First-principles data

DFT-PBEsol predicts that 4H-SiC (P63mc) (-2.4% uniaxial strain along [0001]) has a total (electronic + ionic) dielectric constant of 10.5. In the lab, SiC (4H, P63mc) shows a static permittivity of 10 (298 K, undoped). DFT-r2SCAN predicts that NdAlO₃ (neodymium aluminate) (R3̄c) has a total (electronic + ionic) dielectric constant of 23.5. Experiment gives NdAlO3 (R-3c) a static permittivity of 22.3 (perovskite, at microwave frequency). DFT-PBEsol gives zincblende zinc selenide (remark: doubtful) a total (electronic + ionic) dielectric constant of 10.3. Experiment gives ZnSe (F-43m) a static permittivity of 9.2 (zincblende). DFT-PBE gives MgAl₂O₄ (magnesium aluminate) (R3m) a total (electronic + ionic) dielectric constant of 9.0. In experiments on MgAl2O4 (spinel, Fd-3m), the static permittivity is 8.4 (single crystal, 100 Hz to 100 kHz). DFT-r2SCAN predicts that rock-salt AgCl (Fm-3m) (started as rocksalt) has a total (electronic + ionic) dielectric constant of 10.9. Experimentally, it has a static permittivity of 12.3 (at 2 MHz). DFT-PBEsol gives Sr₂HfTiO₆ (Amm2) (started as Amm2) a total (electronic + ionic) dielectric constant of 74.7. In the lab, SrHf0.5Ti0.5O3 (alloy) shows a static permittivity of 62.8 (epitaxial film, grown at 750 °C). DFT-PBE predicts that 2H-ScCuO2 (P63/mmc) (-1.6% biaxial strain in the (0001) plane) has a total (electronic + ionic) dielectric constant of 13.4. DFT-r2SCAN gives Cs₂BaF₄ (Cmmm) a total (electronic + ionic) dielectric constant of 6.2. DFT-r2SCAN predicts that cubic perovskite cesium strontium fluoride has a total (electronic + ionic) dielectric constant of 23.6. DFT-PBEsol predicts that B1 potassium bromide has a total (electronic + ionic) dielectric constant of 5.3. When it is measured, the static permittivity is 4.66 (long-wave electrical value). DFT-PBEsol predicts that Al₂GaN₃ (P3m1) has a total (electronic + ionic) dielectric constant of 9.2. DFT-r2SCAN predicts that Li₂B₄O₇ (lithium tetraborate) (I4₁cd) has a total (electronic + ionic) dielectric constant of 6.2. Experiment gives Li2B4O7 (I41cd) a static permittivity of 9.5 (single crystal, for (110)-<001> SAW cut).